Computed values

| formula | symmetry | functional | spin-only saturation magnetization μ₀M_s [T] |
|---|---|---|---|
| RbV(SO4)2 | R-3 | r2SCAN + SOC | 0.14 |
| MnCr2HfS6 | R3 | r2SCAN + SOC | 0.06 |
| Fe6CoPd5 | Immm | r2SCAN + SOC | 1.61 |
| MnFe2Rh | I-4m2 | r2SCAN + SOC | 0.52 |
| Ti3Mn2 | P4/mmm | r2SCAN + SOC | 0.23 |
| Hf6CrSb2 | P-62m | r2SCAN + SOC | 0.15 |
| CuMnIn2Se4 | I-42m | r2SCAN + SOC | 0.24 |
| Sc6CoGa5 | Cmmm | r2SCAN + SOC | 0.07 |
| Fe2RhPt2 | C2/m | r2SCAN + SOC | 1.34 |
| LiBaVF6 | C2 | r2SCAN + SOC | 0.17 |
| CoPd9Au2 | P4/mmm | r2SCAN + SOC | 0.29 |
| Ni6RhCu | Fmmm | r2SCAN + SOC | 0.69 |
| Ni3Pd2AuSe8 | R3m | r2SCAN + SOC | 0.06 |
| Fe2IrGa | P4/mmm | r2SCAN + SOC | 1.34 |
| TaFe5 | Cmmm | r2SCAN + SOC | 1.67 |